r2SCAN meta-GGA predicts that NiMnScSi2 (I-4m2, No. 119) has a K_0 of 125 GPa.
HSE06 hybrid DFT predicts that a (10-10) slab of Ni3Ti3GeSi2 (thickness ≈ 10 Å, indices referred to the ordered cell, V substituted for the outermost Si) has a vacuum work function of 3.43 eV.
r2SCAN meta-GGA gives Pt2Pd3Fe4 (C2/m, No. 12) a (ρλ)_max (worst transport axis) of 13.6 ×10⁻¹⁶ Ω m² and a transport spin polarization of 62 %.
rigid-ion Morse (force field) predicts that BaFe2SnO6 (P4/mmm) (remark: without LO-TO splitting) has a highest optical phonon frequency at Γ of 847 1/cm.
PET-OMat-S (machine-learned potential) gives GaIn3P3Sb (Amm2, No. 38) a Debye temperature (elastic) of 276.0 K.
r²SCAN+rVV10 gives the Rh2P(100)/TbAs(100) interface a work of separation W_sep of 2.87 J m-2, a minimum atom–atom distance between film and substrate of 2.41 Å and a contact potential difference Φ(Rh2P) − Φ(TbAs) of 0.773 eV.
DFT-LDA predicts that SiSn (P6_3mc, No. 186) (remark: without LO-TO splitting) has a highest optical phonon frequency at Γ of 360 1/cm.
r²SCAN+rVV10 shifted to the HSE06 gap predicts that Rb2Fr2OAt2 (I4/mmm, No. 139) has a long-wavelength index of refraction of 1.82, an electronic part of the relative permittivity (ε_el) of 3.32, a real refractive index (589 nm) of 1.90, a zero-frequency electronic birefringence Δn(0) of 0.098, a birefringence (λ = 589 nm) of 0.177 and a lowest photon energy with direct absorption coefficient α_dir ≥ 1 μm⁻¹ of 1.98 eV.
r2SCAN meta-GGA gives the (111) surface of SmAu2In (Fm-3m) (ending in Au over Sm) a vacuum work function of 4.16 eV.
r²SCAN+rVV10 gives C10H17Cl4N3V (P-1, No. 2) a nearest-neighbour V–Cl distance of 2.32 Å.
r2SCAN meta-GGA gives GaVO4 (Cmcm) a lowest optical phonon frequency at Γ (imaginary shown as negative) of 157.7 1/cm, an isotropic average of the lattice thermal conductivity tensor at 300 K of 12.75 W/m-K and a lattice thermal conductivity (κ_xx + κ_yy + κ_zz)/3 at 300 K with one isotope per element of 12.82 W/m-K.
HSE06+BSE predicts that ZrLa2SrO6 (R-3, No. 148) (remark: doubtful) has a binding energy E_b of the lowest-energy direct exciton of 0.825 eV, an excitation energy of the lowest-lying bright excitonic state of 5.006 eV and a n(589 nm) with excitonic effects of 2.143.